r2SCAN+rVV10 predicts that triclinic CsHg₂InCl₈ (P-1) has a volume of the conventional unit cell of 347.6 Å³, a number of formula units Z of 1 and a volume per atom of 28.97 Å³.
GGA-PBEsol predicts that monoclinic U₂Mo₂C₃ (C2/m) has a cell volume of 184.5 Å³ and a number of formula units Z of 2.
r²SCAN gives BaY2Au2ZnSb4 (I-42d) a conventional cell volume of 1044 Å³, a number of atoms in the cell of 40 and a volume per atom of 26.10 Å³.
PET-MAD-S 1.6+D3(BJ) (machine-learned potential) gives monoclinic aluminum monosulfide (C2/m) a volume of the conventional unit cell (Z = 4) of 176.4 Å³.